Calculated properties

Q: What does hybrid DFT (HSE06) give for K3Li2Nb5O15 (P4/mbm) (+1.5% biaxial strain in the (110) plane)?
A: The strain along the (110) plane normal is -0.792 %.